First-principles data

According to r2SCAN, Pb₅SnPt₆ in #155 has a mean density of states in a window of roughly ±0.4 eV centred on E_F of 0.424 states/eV per atom. At the r2SCAN level, Ir₃RhCa₂Ge₄ in #115 shows a total DOS at the Fermi energy calculated with SOC of 0.40 per eV per atom.